Calculated properties

Task: estimate the PBE0 result for Si on Hf's site next to interstitial O in HfO2 (Pca21).
Answer: (+/2+) level relative to the valence band maximum 1.47 eV, (0/+) level relative to the valence band maximum 1.59 eV and (2−/0) level relative to the valence band maximum 2.71 eV

Q: What does DFT-HSE06 give for the point defect Te_Ga in chalcopyrite CuGaTe₂ (No. 122) (remark: further charges may be stable)?
A: The (0/+) level relative to the valence band maximum is 0.31 eV, the (0/+) level's depth below the conduction band minimum is 1.08 eV, the (−/0) level relative to the valence band maximum is 0.61 eV, the (−/0) level's depth below the conduction band minimum is 0.78 eV, the (3−/−) level relative to the valence band maximum is 1.32 eV and the (3−/−) level's depth below the conduction band minimum is 0.07 eV.

Q: What does DFT-HSE06 give for the point defect Se_Br in ThNBr (No. 129) (remark: further charges may be stable)?
A: The (−/0) level relative to the valence band maximum is 0.70 eV and the (−/0) level's depth below the conduction band minimum is 2.92 eV.

Task: estimate the r²SCAN with HSE06 band edges result for Cl on O's site in γ-TeO2 (P212121) (site 4a at 0.17 0.25 0.22).
Answer: (0/+) level relative to the valence band maximum 2.86 eV, (0/+) level's depth below the conduction band minimum 1.38 eV, (−/0) level relative to the valence band maximum 3.04 eV and (−/0) level's depth below the conduction band minimum 1.21 eV

Task: estimate the DFT-r2SCAN result for N on O's site next to Y on La's site in hexagonal La2O3 (P-3m1).
Answer: (−/0) level relative to the valence band maximum 1.65 eV

Q: What does DD-RSH-CAM give for the point defect Fe_In in AgInTeSe (No. 9)?
A: The (−/0) level relative to the valence band maximum is 0.32 eV and the (−/0) level's depth below the conduction band minimum is 0.90 eV.

Q: What does r²SCAN+rVV10 with HSE06 band edges give for the point defect Li_Sr in Sr₂CaP₂ (No. 72)?
A: The (−/+) level relative to the valence band maximum is 0.41 eV and the (−/+) level's depth below the conduction band minimum is 1.55 eV.

Q: What does DFT-HSE06 give for interstitial H in 10H-SiC (P3m1)?
A: The (−/+) level relative to the valence band maximum is 1.85 eV and the (−/+) level's depth below the conduction band minimum is 1.05 eV.

Q: What does DD-RSH-CAM give for the point defect V_O in beta-Bi₂Ti₄O₁₁ (4i site at (0.06, 0, 0.67)) (remark: further charges may be stable; By its imaginary polar vibration the perfect crystal would distort at 0 K, and these numbers are for the undistorted form)?
A: The (0/2+) level relative to the valence band maximum is 3.35 eV and the (0/2+) level's depth below the conduction band minimum is 1.00 eV.

Task: estimate the PBE0 result for Al_Si–Hf_Si in β-Si₃N₄.
Answer: (−/0) level relative to the valence band maximum 1.08 eV

Q: What does DFT-HSE06 give for the point defect Mg_Cu in Cu₂O (No. 224)?
A: The (0/+) level relative to the valence band maximum is 1.57 eV and the (0/+) level's depth below the conduction band minimum is 0.46 eV.

Q: What does r²SCAN+rVV10 with HSE06 band edges give for the point defect V_As in leiteite (ZnAs₂O₄) (4e Wyckoff site, (x, y, z) = (0.01, 0.73, 0.09))?
A: The (3−/−) level relative to the valence band maximum is 3.56 eV and the (3−/−) level's depth below the conduction band minimum is 1.28 eV.

Task: estimate the DFT-HSE06 result for Se on Mo's site in Mo2SeS3 (P3m1) (site 1b at 1/3 2/3 0.49).
Answer: (0/+) level relative to the valence band maximum 0.06 eV, (0/+) level's depth below the conduction band minimum 1.11 eV, (−/0) level relative to the valence band maximum 0.83 eV and (−/0) level's depth below the conduction band minimum 0.34 eV

Task: estimate the DFT-HSE06 result for interstitial O in Bi(HSeO3)(SeO3) (Cc) (remark: further charges may be stable).
Answer: (2−/0) level relative to the valence band maximum 2.53 eV and (2−/0) level's depth below the conduction band minimum 2.35 eV

Q: What does DD-RSH-CAM give for Zn vacancy in BaLa2ZnS5 (I4/mcm)?
A: The (0/2+) level relative to the valence band maximum is 0.83 eV, the (0/2+) level's depth below the conduction band minimum is 1.79 eV, the (2−/0) level relative to the valence band maximum is 1.12 eV and the (2−/0) level's depth below the conduction band minimum is 1.51 eV.

Task: estimate the DFT-HSE06 result for the point defect Li_Cd in HgCdTe₂ (No. 156).
Answer: (−/0) level relative to the valence band maximum 0.04 eV and (−/0) level's depth below the conduction band minimum 0.57 eV

Q: What does r²SCAN with HSE06 band edges give for the point defect Mg_Cu in stannite Cu₂ZnSnSe₄?
A: The (0/+) level relative to the valence band maximum is 0.60 eV and the (0/+) level's depth below the conduction band minimum is 0.01 eV.

Task: estimate the DD-RSH-CAM result for the point defect V_F in frankdicksonite (BaF₂).
Answer: (0/+) level relative to the valence band maximum 9.74 eV, (0/+) level's depth below the conduction band minimum 2.72 eV, (−/0) level relative to the valence band maximum 11.22 eV and (−/0) level's depth below the conduction band minimum 1.24 eV

Task: estimate the DFT-HSE06 result for the point defect F_O in CaAl₂O₄ (No. 11) (2e Wyckoff site, (x, y, z) = (0.04, 0.25, 0.7)).
Answer: (−/+) level relative to the valence band maximum 5.60 eV and (−/+) level's depth below the conduction band minimum 1.28 eV

Q: What does r²SCAN with HSE06 band edges give for Y vacancy in YSc3O6 (Ia-3)?
A: The (+/2+) level relative to the valence band maximum is 0.90 eV, the (+/2+) level's depth below the conduction band minimum is 4.51 eV, the (0/+) level relative to the valence band maximum is 1.13 eV, the (0/+) level's depth below the conduction band minimum is 4.28 eV, the (3−/2−) level relative to the valence band maximum is 1.75 eV and the (3−/2−) level's depth below the conduction band minimum is 3.66 eV.